{"formula": "In4AlP3As2", "sg": "R3m", "xc": "PET-OMat-S (machine-learned potential)", "volume of the conventional unit cell (hexagonal axes, 30 atoms) [Å³]": 793.5}
{"formula": "TlTaSe3", "sg": "Pnma", "xc": "r²SCAN+rVV10", "unit-cell volume (20 atoms) [Å³]": 513.6}
{"formula": "beta-Ge3N4", "sg": "P63/m", "xc": "HSE06 hybrid DFT", "unit cell volume (Z = 2) [Å³]": 172.1}
{"formula": "NiTeS", "sg": "Pnma", "xc": "r2SCAN meta-GGA", "cell volume (Z = 4) [Å³]": 220.3}
{"formula": "Y3Ni4Si4", "sg": "Immm", "xc": "r²SCAN+rVV10", "unit cell volume [Å³]": 346.6, "number of atoms in the cell": 22}
{"formula": "ordered Ba0.5Sr0.5TiO3", "sg": "Fm-3m", "xc": "GGA-PBE", "volume of the conventional unit cell (40 atoms) [Å³]": 507.9, "volume per atom [Å³]": 12.70}
{"formula": "LaZnPO", "sg": "P4/nmm", "xc": "r²SCAN+rVV10", "cell volume V [Å³]": 143.0, "number of formula units Z": 2}
{"formula": "WMo3Se2S6", "sg": "P-6m2", "xc": "HSE06+D3", "conventional cell volume (12 atoms) [Å³]": 206.2}
{"formula": "Cd5HgSe5Te", "sg": "P3m1", "xc": "DFT-LDA", "conventional cell volume [Å³]": 343.5, "number of formula units Z": 1}
{"formula": "InScB2N4", "sg": "P3m1", "xc": "vdW-DF", "cell volume V (8 atoms) [Å³]": 86.56, "volume per atom [Å³]": 10.82}
{"formula": "TaNiGe", "sg": "Pnma", "xc": "GGA-PBEsol", "volume of the conventional unit cell [Å³]": 166.1, "number of atoms in the cell": 12}
{"formula": "RbTaWO6", "sg": "Imma", "xc": "r²SCAN+rVV10", "unit cell volume (36 atoms) [Å³]": 551.9, "volume per atom [Å³]": 15.33}
{"formula": "LaTiSbO6", "sg": "P6322", "xc": "r²SCAN+U", "unit-cell volume [Å³]": 245.9, "number of atoms in the cell": 18}
{"formula": "PtGeO2", "sg": "P4mm", "xc": "r²SCAN+rVV10", "cell volume (4 atoms) [Å³]": 55.25}
{"formula": "PaRu2Al", "sg": "Fm-3m", "xc": "r2SCAN meta-GGA", "volume of the unit cell (16 atoms) [Å³]": 274.7}
{"formula": "TaNbCoSi2", "sg": "Imm2", "xc": "GGA-PBEsol", "remark": "doubtful: it relaxed to a cell whose proportions differ from the given one's by over 8%", "cell volume V (Z = 2) [Å³]": 137.9}
{"formula": "Si2Ge", "sg": "Pm", "xc": "GGA-PBEsol", "volume of the conventional unit cell [Å³]": 237.1, "number of atoms in the cell": 12, "volume per atom [Å³]": 19.76}
{"formula": "Ca9Sn3N2", "sg": "P-3m1", "xc": "r2SCAN meta-GGA", "unit cell volume [Å³]": 359.8, "number of atoms in the cell": 14, "volume per atom [Å³]": 25.70}
{"formula": "Zr3CN", "sg": "R3m", "xc": "PET-OMat-S (machine-learned potential)", "unit-cell volume (hexagonal axes, Z = 3) [Å³]": 227.4}
{"formula": "FrAgS", "sg": "Cmcm", "xc": "PET-MAD-S 1.6 (machine-learned potential)", "volume of the unit cell [Å³]": 436.6, "number of formula units Z": 4, "volume per atom [Å³]": 36.38}
{"formula": "LaYNi2Ge4", "sg": "Amm2", "xc": "r2SCAN meta-GGA", "unit-cell volume (Z = 2) [Å³]": 294.9}
{"formula": "Y3ScCu4", "sg": "Im-3m", "xc": "r2SCAN meta-GGA", "unit cell volume (16 atoms) [Å³]": 317.2}
{"formula": "HfW2N3", "sg": "P-3m1", "xc": "PET-MAD-S 1.6 (machine-learned potential)", "volume of the conventional unit cell (12 atoms) [Å³]": 128.0}
{"formula": "Ca2CrTc2O12", "sg": "P21", "xc": "r2SCAN meta-GGA", "volume of the unit cell (Z = 2) [Å³]": 569.2}
{"formula": "SrNiGa3", "sg": "I4mm", "xc": "SevenNet-l3i5 (machine-learned potential)", "cell volume V [Å³]": 198.3, "number of formula units Z": 2}
{"formula": "LuSbO2", "sg": "C2/m", "xc": "r2SCAN meta-GGA", "cell volume (Z = 2) [Å³]": 133.9}
{"formula": "rock-salt scandium nitride", "xc": "revTPSS", "volume of the unit cell [Å³]": 91.94, "number of atoms in the cell": 8, "volume per atom [Å³]": 11.49}
{"formula": "LuGa2AlO6", "sg": "Cm", "xc": "SevenNet-l3i5 (machine-learned potential)", "unit cell volume (Z = 2) [Å³]": 235.7, "volume per atom [Å³]": 11.79}
{"formula": "Pd4HgO8", "sg": "R-3m", "xc": "SevenNet-l3i5 (machine-learned potential)", "unit-cell volume (hexagonal axes, 39 atoms) [Å³]": 599.7}
{"formula": "TaAg", "sg": "Cmmm", "xc": "PET-OMat-S (machine-learned potential)", "unit-cell volume [Å³]": 71.34, "number of atoms in the cell": 4}
{"formula": "Sc2GeO5", "sg": "I41/amd", "xc": "GGA-PBEsol", "volume of the conventional unit cell (32 atoms) [Å³]": 419.1, "volume per atom [Å³]": 13.10}
{"formula": "Ca5Bi3Cl", "sg": "P63/mcm", "xc": "r2SCAN meta-GGA", "unit cell volume (Z = 2) [Å³]": 529.4, "volume per atom [Å³]": 29.41}